Simulation summary

crystal; space group; theory; result
ScPt₅P; P4/mmm; optB88-vdW; unit cell volume (7 atoms) 111.8 Å³
LiMgBi; P4/nmm; PET-OMat-S (machine-learned potential); unit cell volume (Z = 2) 140.9 Å³
Ti₄MnCo; Cmmm; r2SCAN; "unit cell volume 170.2 Å³; number of atoms in the cell 12"
MgIrCuGa; F4̄3m; revTPSS; unit cell volume (16 atoms) 222.3 Å³
copper monoselenide (CuSe); P4₂/mmc; PBE+U; unit-cell volume (Z = 2) 87.10 Å³
RhNi₂Si₃; P4/mmm; PBEsol; "unit cell volume 69.68 Å³; number of formula units Z 1"
WMo₂STe₄Se; Cm; rev-vdW-DF2; unit cell volume (18 atoms) 428.2 Å³
smithsonite (zinc(II) carbonate); R3̄c; WC; "conventional cell volume (hexagonal axes) 278.7 Å³; number of atoms in the cell 30"
Ga2Al2P3Sb; Cm; PET-OMat-S (machine-learned potential); cell volume V (16 atoms) 366.9 Å³
InAlGa2P3As; Pm; AM05; cell volume (8 atoms) 180.2 Å³
ilmenite CdSnO3; R-3; HSE06; "unit cell volume (hexagonal axes) 392.2 Å³; number of atoms in the cell 30; volume per atom 13.07 Å³"
MnFeAl₄; P4/mmm; PBEsol; cell volume (Z = 1) 76.38 Å³